Computed values

Within hybrid DFT (HSE06), BaCu₂O₂ (I4₁/amd) is found to have a unit cell volume of 332.6 Å³ and a number of atoms in the cell of 20.
Within DFT-PBEsol, InGa₂P₃ (I4̄m2) is found to have a unit cell volume (12 atoms) of 261.1 Å³ and a volume per atom of 21.76 Å³.